Computed values

Pd2Ni [P-3m1]; WC; density of states within about 0.2 eV of the Fermi level 1.576 states/eV per atom; mean Fermi velocity 2.793 10⁵ m/s; spin polarisation near the Fermi level -73.68 %; largest spin moment on one atom 0.945 μB
NbTi3Si4 [Pmm2]; PBEsol; density of states within about 0.2 eV of the Fermi level 0.489 states/eV per atom; shear modulus (Hill average) 88.46 GPa; Young's modulus (Hill average) 222.9 GPa; Poisson's ratio (Hill average) 0.260; longitudinal speed of sound in a polycrystal 7.476 km/s; transverse speed of sound in a polycrystal 4.259 km/s
AgInGeS4 [I-4]; HSE06; calculated band gap 2.01 eV
Pd5Ga2Ge [Pbam]; r2SCAN; mean Bader basin volume (Pd) 16.3 Å³; mean Bader basin volume (Ga) 12.2 Å³; mean Bader basin volume (Ge) 12.7 Å³
YNi4Rh [Cmmm]; r2SCAN; formation energy -0.33 eV per atom
amorphous La0.62Al0.38O1.206N0.196; r²SCAN with HSE06's shift (remark: a learned potential made the glass); calculated Tauc gap 3.814 eV; refractive index at 633 nm 2.050
Rh2Co3 [I4/mmm]; WC; volume 11.9 Å³ per atom
BaBe5(10-10) surface [P6/mmm]; PBEsol (remark: perhaps lowered by a distortion); surface energy 0.37 J/m²